First-principles data

When MnRh2S4 in Fd-3m, cubic is calculated with r2SCAN and HSE06, the highest polar LO phonon frequency is 346 cm⁻¹.
We ran HISS on Mn2Cu5Ni5 in Pmm2, orthorhombic ((1+1) SL) (remark: not the ground state) and found that its DOS within ~0.4 eV of EF is 0.241 states/eV per atom, its spin polarization near EF is -6.58 % and its largest atomic spin magnetic moment is 4.271 μ_B.
We ran r2SCAN+U+rVV10 on Mg5FeCl12 in C2/m, monoclinic and found that its CB effective mass mn* within the layers is 7.5 m_e, its electron DOS mass mde is 5.1 m_e, its effective density of states at the conduction band edge at room temperature is 2.9e+20 cm^-3, its CB1–CB2 separation within the CBM spin channel is 0.20 eV, its energy separation to the opposite-spin conduction band minimum is 1.95 eV and its effective mass of holes is 11 m_e.
When Cu7GaSi2 in I4/mmm, tetragonal is calculated with DFT-r2SCAN, the ε2 at 0.5 eV excluding the intraband (Drude) term is 44, the ε2 at 0.75 eV excluding the intraband (Drude) term is 66, the ε2 at 1 eV excluding the intraband (Drude) term is 38, the ε2 at 1.25 eV excluding the intraband (Drude) term is 26, the ε2 at 1.5 eV excluding the intraband (Drude) term is 12 and the ε2 at 2 eV excluding the intraband (Drude) term is 3.8.